Simulation summary

r2SCAN meta-GGA predicts that Mg2ZnIrO6 (space group R3) has a spontaneous polarization of 82.8 μC/cm², an upper bound on the polarization switching barrier of 92.2 meV/atom, a polar well depth ΔE per atom (upper bound) of 56.8 meV/atom, an upper limit of the intrinsic coercive field of 84.4 MV/cm and an excess energy of the non-polar reference phase over the polar crystal of 56.8 meV/atom.
r2SCAN meta-GGA gives CaMg2WN4 (space group Pmn21) a spontaneous polarization of 101 μC/cm², an upper bound on the polarization switching barrier of 123 meV/atom, a polar well depth ΔE per atom (upper bound) of 123 meV/atom, an upper limit of the intrinsic coercive field of 31.8 MV/cm and an excess energy of the non-polar reference phase over the polar crystal of 123 meV/atom.
r2SCAN meta-GGA predicts that BiZn2ScO6 (space group R3) has a spontaneous polarization of 59.3 μC/cm², an upper bound on the polarization switching barrier of 18.9 meV/atom, a polar well depth ΔE per atom (upper bound) of 18.9 meV/atom, an upper limit of the intrinsic coercive field of 10.1 MV/cm and an excess energy of the non-polar reference phase over the polar crystal of 18.9 meV/atom.
r2SCAN meta-GGA gives hafnium oxide (HfO2) (space group Pca21) a spontaneous polarization of 52.0 μC/cm², an upper bound on the polarization switching barrier of 31.1 meV/atom, a polar well depth ΔE per atom (upper bound) of 6.2 meV/atom, an upper limit of the intrinsic coercive field of 25.5 MV/cm and an excess energy of the non-polar reference phase over the polar crystal of 27.4 meV/atom.
r2SCAN meta-GGA gives Pb4Zr3TiO12 (space group Pm) a spontaneous polarization of 78.9 μC/cm², an upper bound on the polarization switching barrier of 43.7 meV/atom, a polar well depth ΔE per atom (upper bound) of 43.7 meV/atom, an upper limit of the intrinsic coercive field of 9.6 MV/cm and an excess energy of the non-polar reference phase over the polar crystal of 43.7 meV/atom.
r2SCAN meta-GGA gives SrTi2O5 (space group C2) a spontaneous polarization of 11.6 μC/cm², an upper bound on the polarization switching barrier of 1.0 meV/atom, a polar well depth ΔE per atom (upper bound) of 1.0 meV/atom, an upper limit of the intrinsic coercive field of 1.8 MV/cm and an excess energy of the non-polar reference phase over the polar crystal of 1.0 meV/atom.
r2SCAN meta-GGA gives Zn2SeS (space group P3m1) a spontaneous polarization of 60.5 μC/cm², an upper bound on the polarization switching barrier of 192 meV/atom, a polar well depth ΔE per atom (upper bound) of 192 meV/atom, an upper limit of the intrinsic coercive field of 39.0 MV/cm and an excess energy of the non-polar reference phase over the polar crystal of 192 meV/atom.
r2SCAN meta-GGA gives InNb3O9 (space group P21) a spontaneous polarization of 4.4 μC/cm², an upper bound on the polarization switching barrier of 5.0 meV/atom, a polar well depth ΔE per atom (upper bound) of 5.0 meV/atom, an upper limit of the intrinsic coercive field of 25.4 MV/cm and an excess energy of the non-polar reference phase over the polar crystal of 5.0 meV/atom.
r2SCAN+U gives Ca2CrWO6 (space group P-1) a spontaneous polarization of 0.0 μC/cm².